r2SCAN gives CsCl-type AgZn a cell volume of 30.98 Å³, a number of atoms in the cell of 2 and a volume per atom of 15.49 Å³.